Computed values

Crystal & Symmetry & Functional & Remark & Result \\
\hline
CuI (copper(I) iodide) & P-3m1 & PBE+D3(BJ) & - & cell volume V (Z = 2) 103.3 Å³ \\
Al2Ga3Sb5 & C2 & PBEsol & - & cell volume V 575.9 Å³; number of formula units Z 2 \\
InB5N4P2 & Cm & rev-vdW-DF2 & - & cell volume V 294.0 Å³; number of formula units Z 2; volume per atom 12.25 Å³ \\
SnSi3 & Pmn21 & r2SCAN & - & volume of the unit cell 187.2 Å³; number of formula units Z 2 \\
AlBP2 & P3m1 & PET-OMAD-S (machine-learned potential) & - & unit cell volume (4 atoms) 62.92 Å³ \\
h-scandium nitride & P63/mmc & LDA & - & volume of the unit cell 51.22 Å³; number of formula units Z 2 \\
Nb2CGa MAX phase & P63/mmc & BLYP & - & unit cell volume 121.5 Å³; number of formula units Z 2; volume per atom 15.19 Å³ \\
AlAs (aluminum arsenide) & - & r2SCAN & - & unit cell volume 182.9 Å³; number of atoms in the cell 8 \\
wurtzite cadmium selenide & P63mc & Stillinger-Weber (force field) & - & cell volume V 110.7 Å³; number of formula units Z 2 \\
Au5Co9Rb & P63/mmc & PBE & - & unit cell volume 523.8 Å³; number of formula units Z 2 \\
MnO2 (manganese dioxide) & Pnnm & rev-vdW-DF2 & - & unit cell volume (Z = 2) 55.25 Å³ \\
CdHBr & P1 & PBEsol & - & unit cell volume (6 atoms) 162.0 Å³ \\
NiP4O11 & P21/c & r2SCAN+U & - & conventional cell volume 832.0 Å³; number of formula units Z 4; volume per atom 13.00 Å³ \\
Sn2In2Cu & Fmm2 & r2SCAN & doubtful: it relaxed to a cell whose proportions differ from the given one's by over 8% & volume of the unit cell (20 atoms) 469.0 Å³ \\
CeO & Fm-3m & PET-OMat-S (machine-learned potential) & - & cell volume V (8 atoms) 123.1 Å³; volume per atom 15.38 Å³ \\
B2 RuGa & Pm-3m & WC & - & unit cell volume (2 atoms) 27.01 Å³ \\
SnGe5C2 & Pmm2 & GFN1-xTB (tight binding) & - & unit-cell volume 149.0 Å³; number of formula units Z 1; volume per atom 18.62 Å³ \\
InAuNb6 & Pm-3 & r2SCAN & - & unit-cell volume (Z = 1) 145.4 Å³ \\
cubic perovskite PaKO3 & - & r2SCAN+rVV10 & - & unit-cell volume 82.05 Å³; number of formula units Z 1 \\
PtNiHf4 & P4/nbm & PBE & - & unit cell volume 228.0 Å³; number of atoms in the cell 12 \\
FeNdTe3 & P4/nmm & r2SCAN+rVV10 & - & volume of the conventional unit cell (20 atoms) 576.8 Å³ \\
fluorite TiO2 & Fm-3m & PET-OMat-S (machine-learned potential) & - & unit cell volume 113.2 Å³; number of atoms in the cell 12; volume per atom 9.430 Å³ \\
Hg2CdSnSe4 & I-42m & r2SCAN & - & unit cell volume (Z = 2) 503.8 Å³ \\
Zr4N3H & Pm-3m & r2SCAN & - & unit cell volume 96.40 Å³; number of formula units Z 1; volume per atom 12.05 Å³ \\
GaP (gallium phosphide) & - & PBEsol & - & unit-cell volume 160.6 Å³; number of formula units Z 4 \\
NbTa3 & Fm-3m & PBEsol & - & unit cell volume (16 atoms) 282.2 Å³ \\
AlGa2PAs2 & Cm & r2SCAN & - & volume of the unit cell (12 atoms) 263.3 Å³ \\
LuMnCoSi2 & P4/nmm & r2SCAN & - & cell volume V 145.2 Å³; number of atoms in the cell 10; volume per atom 14.52 Å³ \\
niobium germanium carbide MAX phase & - & PET-OMAD-S (machine-learned potential) & - & unit cell volume 112.5 Å³; number of atoms in the cell 8 \\
InGa3AsBi3 & Amm2 & MACE-MPA-0+D3(BJ) (machine-learned potential) & - & unit cell volume (16 atoms) 491.8 Å³ \\
Ga7AsP3Sb3 & R3 & PET-OMAD-S (machine-learned potential) & - & cell volume (hexagonal axes, 42 atoms) 993.8 Å³ \\
AgK3Cl4 & Pm-3m & PET-OMAD-S (machine-learned potential) & - & unit cell volume (8 atoms) 217.7 Å³ \\